DFT results

Crystal & Space group & Case & Functional & Lattice thermal conductivity κ$_{L}$ of an individual 100 nm crystallite along the a axis [W/(m K)] & Lattice thermal conductivity κ$_{L}$ of an individual 100 nm crystallite along the b axis [W/(m K)] & Grain-interior phonon thermal conductivity parallel to c at 100 nm grain size [W/(m K)] \\
\hline
Ca$_{2}$CrSbO$_{6}$ & P2$_{1}$/m, monoclinic & at 600 K & r2SCAN+U & 2.8 & 3.4 & 2.9 \\
laihunite (Fe$_{3}$Si$_{2}$O$_{8}$) & - & at 300 K & r2SCAN+U & 4.5 & 5.3 & 4.6 \\
BaDy2S4 & Pnma & at 300 K & r2SCAN+rVV10 & 1.6 & 3.6 & 1.7 \\
SrTeO$_{4}$ & Pbcn, orthorhombic & at 300 K & r2SCAN & 2.3 & 1.3 & 2.9 \\
MnIn$_{2}$Se$_{3}$S & P1, triclinic & at 300 K & r2SCAN+rVV10 & 2.1 & 2.2 & 2.7 \\
Sr$_{5}$Cr$_{2}$N$_{6}$ & C2/c, monoclinic & at 600 K & r2SCAN & 0.92 & 0.78 & 0.87 \\
Mg$_{6}$ZnMnO$_{8}$ & P4/mmm, tetragonal & at 300 K & r2SCAN+U & 9.6 & 9.6 & 8.5 \\
CoGe(BO$_{3}$)$_{2}$ & R$\bar{3}$, rhombohedral & at 300 K & r2SCAN+U & 13 & 13 & 8.3 \\
SrAl$_{2}$Ge$_{2}$O$_{8}$ & P$\bar{3}$, trigonal & at 300 K & r2SCAN & 3.9 & 3.9 & 2.8 \\
Ag$_{6}$GeO$_{4}$(SO$_{4}$) & I4$_{1}$/amd, tetragonal & at 300 K & r2SCAN & 0.92 & 0.92 & 1.0 \\
Ba$_{2}$S$_{3}$ & I4$_{1}$md, tetragonal & at 300 K & r2SCAN+rVV10 & 0.82 & 0.82 & 0.45 \\
Mg$_{4}$ZrN$_{4}$ & P$\bar{1}$, triclinic & at 600 K & r2SCAN & 2.8 & 2.9 & 2.6 \\
CeLa3Rb4Se8 & R-3m & at 300 K & r2SCAN+rVV10 & 2.8 & 2.8 & 1.4 \\
Ba2Cd(BO3)2 & C2/m & at 300 K & r2SCAN & 1.9 & 2.1 & 1.6 \\
MgBeS$_{2}$ & I$\bar{4}$2d, tetragonal & at 300 K & r2SCAN & 13 & 13 & 11 \\
Ba$_{3}$AgSbO$_{6}$ & R$\bar{3}$c, rhombohedral & at 300 K & r2SCAN & 1.3 & 1.3 & 2.0 \\